DFT results

monoclinic Fe2VO5 [No. 15], transition: Néel by r2SCAN+U fit to orders, Monte Carlo => Néel temperature by the fit to orders 263 K